Computed values

PBEsol+DMFT predicts that Nb2TaO6(001) in P42/mnm, #136 (t_film = 13.1 Å) has an electronic specific heat coefficient Cel/T of 15.687 mJ/(mol K²).

PBEsol+DMFT predicts that WTiS2Se2 in P3m1 has an electronic specific heat coefficient Cel/T of 3.276 mJ/(mol K²).